Computed values

Sb2SeTe2 in R3m / PET-OMat-S+D3(BJ) (machine-learned potential) / cell volume V (hexagonal axes): 447.3 Å³ / number of formula units Z: 3
ScNb2Ru3 in P4/mmm / OFR2 / cell volume V: 94.39 Å³ / number of atoms in the cell: 6